First-principles data

B2PSb [R3m] | PBEsol | lowest optical phonon frequency at Γ (imaginary shown as negative): 146.1 1/cm | coefficient of linear expansion at 300 K averaged over the three principal axes: 4.309 ppm/°C | α⊥c(300 K): 4.736 ppm/°C | linear thermal expansion coefficient parallel to the c axis at 300 K: 3.456 ppm/°C | macroscopic Grüneisen parameter at 300 K: 0.860 | CP(T = 300 K): 68.68 J/(mol K)
Sc5HfN5 [C2/m], element: N | a learned potential, harmonic, at constant volume, without any electrons' part, on a structure that the potential relaxed and DFT didn't | constant-volume heat capacity CV at 298 K (MLIP, harmonic approximation): 210 J/(mol K)
CoHf3Pd2Zn3 [P-62m] | r2SCAN | ΔE_hull: 77 meV per atom | E_coh per atom: 4.47 eV atom⁻¹ | DOS at EF: 0.30 per eV per atom | Sommerfeld parameter γ from the bare DOS at EF: 6.39 mJ/(mol K²) | crystal density: 11.34 g cm⁻³ | formation energy with SOC: -0.423 eV atom⁻¹
HfVSe3Te [P3m1], on the lattice of HfTaSe3Te | PBEsol+DMFT | linear specific heat coefficient γ: 35.010 mJ/(mol K²)
crystalline Ni3In7 | r2SCAN | volume change relative to the constituent elements: -10.2 % | formation enthalpy: -176 kJ/mol | energy relative to competing phases: -15 kJ/mol | tensile modulus: 129 GPa | inverse volume compressibility: 88 GPa | elastic shear modulus: 52 GPa
GeSiTi [C2/c] | r2SCAN | constant-volume heat capacity at 50 K: 9.6 J/(mol K) | constant-volume heat capacity at 100 K: 34.2 J/(mol K) | constant-volume heat capacity at 200 K: 59.1 J/(mol K) | constant-volume heat capacity at 298 K: 66.9 J/(mol K) | constant-volume heat capacity at 600 K: 72.9 J/(mol K) | constant-volume heat capacity at 1000 K: 74.1 J/(mol K)
Cu2La3O8Sr [Amm2] | r2SCAN | ΔE_hull: 9 meV per atom | E_coh per atom: 5.83 eV atom⁻¹ | DOS at EF: 0.06 per eV per atom | Sommerfeld parameter γ from the bare DOS at EF: 2.0 mJ/(mol K²) | crystal density: 6.77 g cm⁻³
CoGe4 [I4/mmm] | r2SCAN | ΔE_hull: 147 meV per atom | E_coh per atom: 3.94 eV atom⁻¹ | DOS at EF: 0.36 per eV per atom | Sommerfeld parameter γ from the bare DOS at EF: 4.20 mJ/(mol K²) | crystal density: 7.02 g cm⁻³
C3NbTaW2 [R3m] | PBEsol+DMFT | linear specific heat coefficient γ: 7.448 mJ/(mol K²)
C15Er12Re5 [P-62m] | r2SCAN | ΔE_hull: 31 meV per atom | DOS at EF: 0.19 per eV per atom | Sommerfeld parameter γ from the bare DOS at EF: 14.7 mJ/(mol K²) | crystal density: 10.55 g cm⁻³ | total mag. moment w/o 4f contribution: 0.67 μB per formula unit | formation energy with SOC: -0.529 eV atom⁻¹
NiO4V [P2/c], at the lattice parameters of FeVO4 | PBEsol+DMFT | linear specific heat coefficient γ: 38.424 mJ/(mol K²)
Ga3Ti2V2 [Cmmm] | r2SCAN | ΔE_hull: 96 meV per atom | E_coh per atom: 4.22 eV atom⁻¹ | DOS at EF: 0.69 per eV per atom | Sommerfeld parameter γ from the bare DOS at EF: 11.48 mJ/(mol K²) | crystal density: 6.58 g cm⁻³
B4Co5Sc2 [Fmmm] | r2SCAN | ΔE_hull: 32 meV per atom | E_coh per atom: 5.61 eV atom⁻¹ | DOS at EF: 0.38 per eV per atom | Sommerfeld parameter γ from the bare DOS at EF: 9.8 mJ/(mol K²) | crystal density: 6.25 g cm⁻³
Ba3Zn3(TeO6)(PO4)2 [P321] | r2SCAN | constant-volume heat capacity at 50 K: 104 J/(mol K) | constant-volume heat capacity at 100 K: 214 J/(mol K) | constant-volume heat capacity at 200 K: 345 J/(mol K) | constant-volume heat capacity at 298 K: 421 J/(mol K) | constant-volume heat capacity at 600 K: 518 J/(mol K) | constant-volume heat capacity at 1000 K: 552 J/(mol K)
In2ScTe4Y [P2/m] | r2SCAN+rVV10 | ΔE_hull: 27 meV per atom | E_coh per atom: 4.04 eV atom⁻¹ | DOS at EF: 0.07 per eV per atom | Sommerfeld parameter γ from the bare DOS at EF: 1.28 mJ/(mol K²) | crystal density: 5.73 g cm⁻³ | formation energy with SOC: -1.049 eV atom⁻¹
2Ha-tantalum diselenide (TaSe2) | r2SCAN+rVV10 | entropy of lattice vibrations at 50 K: 11.1 J/(mol K) | entropy of lattice vibrations at 200 K: 75.3 J/(mol K) | entropy of lattice vibrations at 298 K: 102.6 J/(mol K) | entropy of lattice vibrations at 600 K: 153.3 J/(mol K) | entropy of lattice vibrations at 1000 K: 191.4 J/(mol K)
Ag5CaGa2 [Immm] | r2SCAN | ΔE_hull: 82 meV per atom | E_coh per atom: 2.91 eV atom⁻¹ | DOS at EF: 0.36 per eV per atom | Sommerfeld parameter γ from the bare DOS at EF: 6.88 mJ/(mol K²) | crystal density: 7.64 g cm⁻³
YNi2Zn10 [Cmcm] | r2SCAN | ΔE_hull: 21 meV per atom | E_coh per atom: 2.44 eV atom⁻¹ | DOS at EF: 0.39 per eV per atom | Sommerfeld parameter γ from the bare DOS at EF: 11.8 mJ/(mol K²) | crystal density: 7.64 g cm⁻³
Al2AsNi3 [R-3m] | PBEsol+DMFT | linear specific heat coefficient γ: 5.718 mJ/(mol K²)
Zr2CoNi [Amm2] | r2SCAN | ΔE_hull: 47 meV per atom | E_coh per atom: 5.53 eV atom⁻¹ | DOS at EF: 0.80 per eV per atom | Sommerfeld parameter γ from the bare DOS at EF: 7.52 mJ/(mol K²) | crystal density: 7.60 g cm⁻³
RhSnY [P-62m] | r2SCAN | ΔE_hull: 0.0 meV per atom | E_coh per atom: 5.23 eV atom⁻¹ | DOS at EF: 0.59 per eV per atom | Sommerfeld parameter γ from the bare DOS at EF: 4.17 mJ/(mol K²) | crystal density: 8.21 g cm⁻³ | formation energy with SOC: -0.950 eV atom⁻¹
body-centered cubic vanadium (V) | r2SCAN | coefficient of linear expansion at 300 K averaged over the three principal axes: 8.119 ppm/°C | macroscopic Grüneisen parameter at 300 K: 1.549 | CP(T = 300 K): 24.65 J/(mol K) | standard entropy at 298.15 K: 30.68 J/(mol K); vs measured: linear thermal expansion coefficient 8.4 10⁻⁶/K (bcc), Grüneisen parameter 1.29, heat capacity 24.9 J/(mol K) (bcc, 293 K), standard entropy 28.91 J/(mol K) (bcc, 298.15 K)
AlLaPd [P-62m] | r2SCAN | ΔE_hull: 0.0 meV per atom | E_coh per atom: 4.71 eV atom⁻¹ | DOS at EF: 0.68 per eV per atom | Sommerfeld parameter γ from the bare DOS at EF: 4.83 mJ/(mol K²) | crystal density: 6.84 g cm⁻³
SrAg9Sn2 [R-3m] | r2SCAN | ΔE_hull: 105 meV per atom | E_coh per atom: 2.90 eV atom⁻¹ | DOS at EF: 0.28 per eV per atom | Sommerfeld parameter γ from the bare DOS at EF: 7.9 mJ/(mol K²) | crystal density: 8.63 g cm⁻³ | formation energy with SOC: -0.053 eV atom⁻¹